BiGa₅Ge₂ (R-3m) by r2SCAN meta-GGA -> total DOS at the Fermi energy 0.08 per eV per atom